With CHGNet 0.3.0 (machine-learned potential), we obtain for Ti3SeS2 (Cm, No. 8) a volume of the conventional unit cell (12 atoms) of 189.1 Å³.